{"compound": "amorphous Si₀.₇₅Zr₀.₂₅O₀.₅₈N₀.₉₄₇", "method": "r2SCAN+rVV10", "remark": "a learned potential made the glass", "mean Born charge (N) [e]": -2.55, "mean Born charge (O) [e]": -2.16, "mean Born charge (Si) [e]": 3.37, "mean Born charge (Zr) [e]": 4.58}